Calculations on Fr₂AgAsCl₆ [#225] with r²SCAN+rVV10 yield a formation energy of -1.48 eV per atom.
Calculations on mobile electrons in Cu₂BeSiTe₄ [#121] with HSE06 with spin–orbit coupling yield a highest power factor over relaxation time (300 K) of 7.8 ×10¹⁰ W/(m K² s), a highest power factor over relaxation time (600 K) of 30 ×10¹⁰ W/(m K² s) and a highest power factor over relaxation time (900 K) of 54 ×10¹⁰ W/(m K² s).
With DFT (r2SCAN), we obtain for Sc₂FeRu₅B₂ [#127] a volume of 12.9 Å³ per atom.
With DFT (PBEsol), we obtain for Li₂BeSnSe₄ [#82] a lowest optical phonon at the zone centre (negative if imaginary) of 68.21 cm⁻¹, a mean electronic relative permittivity of 6.350, a long-wavelength refractive index (mean over directions) of 2.520 and a birefringence (extraordinary less ordinary index) of 0.123.
With DFT (r2SCAN), we obtain for Ba6InSn2 [Immm] a net spin moment (with spin-orbit coupling) of 2.26 μB per formula unit.
With DFT (r2SCAN), we obtain for Ac4IrCSeI [P3m1] a formation energy of -1.13 eV per atom.
Calculations on SrAg₂SnSe₂S₂ [#5] with r²SCAN with spin–orbit coupling (remark: The undoped crystal's own electrons and holes change the coefficient by 10 μV/K or more up to 10¹⁸ per cm³ at 600 K and up to 10¹⁹ at 900 K, and the second set's often at heavier doping and lower temperature too. Those values hang on the gap, and on giving electrons and holes the same relaxation time. r2SCAN usually makes a gap too narrow. HSE06 gives these bands a gap of 0.83 eV) yield a undoped Seebeck coefficient (best conducting, 300 K) of -171 μV/K, a undoped Seebeck coefficient (best conducting, 600 K) of -99 μV/K, a undoped Seebeck coefficient (best conducting, 900 K) of -58 μV/K, a undoped Seebeck coefficient (second, 300 K) of 67 μV/K, a undoped Seebeck coefficient (second, 600 K) of 67 μV/K and a undoped Seebeck coefficient (second, 900 K) of 87 μV/K.
With DFT (PBEsol), we obtain for Ca₅Sb₂OTe [#123] an electron effective mass of 0.21 electron masses.